Simulation summary

[r2SCAN meta-GGA] potassium aurate(III) (#63): bulk modulus = 36 GPa
[r2SCAN meta-GGA] HfNi4Ag (F-43m): bulk modulus = 196 GPa
[r2SCAN meta-GGA] Zr4PdSi (P4/mcc): states at the Fermi level = 0.64 per eV per atom
[r2SCAN meta-GGA] gallium metaphosphate (#14), (1 0 0) face, 2 O termination above Ga, from the bulk band edges: surface electron affinity = 2.28 eV
[r2SCAN, with a whole hole] post-perovskite PtCaO3, element: O, hole: whole: first inflection of the O K edge with a whole hole = 530.3 eV, first peak of the O K edge with a whole hole = 530.7 eV, cross-section at the first peak of the O K edge with a whole hole = 1.446 Mb, tallest peak of the O K edge with a whole hole = 530.7 eV
[r2SCAN meta-GGA] Bi2GaMg4 (#1): mean Bader charge (Mg) = 1.47 e, mean Bader charge (Ga) = -2.47 e, mean Bader charge (Bi) = -1.71 e
[SCAN+rVV10] Ag2AlSn (P4/mmm): formation energy = 0.08 eV/atom
[DFT (PBEsol)] CoFe2Ge (#123): lowest optical phonon at the zone centre (negative if imaginary) = 154.6 cm⁻¹
[r2SCAN + SOC] BaCu2SnS4 (C2), electrons: Seebeck coefficient at 300 K (doping 1e+18 per cm³) = -358 μV/K, Seebeck coefficient at 300 K (doping 1e+19 per cm³) = -173 μV/K, Seebeck coefficient at 300 K (doping 1e+20 per cm³) = -51 μV/K, Seebeck coefficient at 300 K (doping 1e+21 per cm³) = -27 μV/K
[r2SCAN+U] V3Ga2MgO8 (#12): quadrupole coupling size (Ga) = 3.17 MHz, highest NQR line (Ga) = 1.81 MHz
[r2SCAN meta-GGA] PtRh4Y2B4 (#69) (remark: metallic, and in good metals electrons carry most of the heat): bulk over shear modulus = 2.27, longitudinal sound speed = 5.86 km/s, transverse sound speed = 3.09 km/s, mean sound speed = 3.46 km/s, Debye temperature = 430 K, minimum lattice thermal conductivity = 1.2 W/(m K)
[r2SCAN+rVV10 shifted to the HSE06 gap] SnNpCs2Te4 (#10): refractive index at long wavelengths = 3.22, electronic permittivity = 10.4, refractive index at 589 nm = 3.29, birefringence at long wavelengths = 1.019, birefringence at 589 nm = 0.637, onset of direct absorption at 1 per μm = 0.54 eV
[DFT (PBEsol)] CaLi4Sb2 (#166): hole mass (harmonic mean over directions) = 0.266 m_e, shear modulus (Hill average) = 28.04 GPa, Young's modulus (Hill average) = 65.78 GPa, elastic constant C11 = 83.43 GPa, elastic constant C12 = 13.74 GPa
[r2SCAN+rVV10] glassy 41.8Al2O3·58.2SiO2 (remark: a learned potential made the glass): electronic dielectric constant = 2.48, static dielectric constant = 6.19
[r2SCAN meta-GGA] C15 Co2Ta, (1 1 1) face, 3 Co termination above Ta: work function = 5.03 eV
[HSE06 hybrid DFT] CdPb6Te7 (#139): lattice constant a = 4.583 Å, lattice constant c = 44.99 Å, density = 7.903 g/cm³, mean distance to the nearest neighbour = 3.147 Å